At the r2SCAN+rVV10 level, Cs2LaInCl6 in P21/c shows a band centre from the valence band top (filled shells, In 5s) of -1.92 eV, an electrons per atom (filled shells, In 5p) of 0.8, an electrons per atom (filled shells, Cl 3p) of 5.6 and a band centre from the valence band top (filled shells, Cl 3p) of -2.55 eV.